TaGe (P-6m2)
functional: SCAN
volume of the unit cell (Z = 1): 32.80 Å³
volume per atom: 16.40 Å³

Co5Ge2Si3 (C2/m)
functional: PBEsol
volume of the unit cell: 221.6 Å³
number of formula units Z: 2

Be5Pd (F-43m)
functional: r2SCAN
volume of the unit cell (Z = 4): 215.5 Å³

BaCd2PAs (P4mm)
functional: PBEsol
volume of the unit cell (5 atoms): 145.7 Å³

Ag2MgGeS4 (Pc)
functional: r²SCAN+rVV10
volume of the unit cell (Z = 2): 353.6 Å³
volume per atom: 22.10 Å³

wurtzite aluminium arsenide
functional: PBEsol
volume of the unit cell: 91.35 Å³
number of atoms in the cell: 4
volume per atom: 22.84 Å³

W3MoSe8 (P-6m2)
functional: PBE+D3(BJ)
volume of the unit cell: 237.8 Å³
number of formula units Z: 1

ordered CuBr0.75Cl0.25 (P-43m)
functional: PET-OMAD-S+D3(BJ) (machine-learned potential)
volume of the unit cell (8 atoms): 161.5 Å³

Mg3S2Se (Immm)
functional: LDA
volume of the unit cell (12 atoms): 213.7 Å³

hafnium diantimonide (P4/nmm)
functional: HISS+SOC
volume of the unit cell (Z = 2): 142.7 Å³

Y5AuTe4 (I4/m)
functional: r²SCAN+rVV10
volume of the unit cell (20 atoms): 571.2 Å³

Y2ZrGeSe6 (R-3m)
functional: r²SCAN+rVV10
volume of the unit cell (hexagonal axes): 791.1 Å³
number of atoms in the cell: 30

Mg8Au6Al (R-3)
functional: r2SCAN
volume of the unit cell (hexagonal axes): 880.6 Å³
number of formula units Z: 3

LiCrSe2 (P-3m1)
functional: PBEsol
volume of the unit cell (4 atoms): 70.84 Å³
volume per atom: 17.71 Å³

NaLiPdH4 (I-4m2)
functional: PBE
volume of the unit cell: 162.6 Å³
number of atoms in the cell: 14

RhNi3Al4 (P4/mmm)
functional: AM05
volume of the unit cell (Z = 1): 97.23 Å³
volume per atom: 12.15 Å³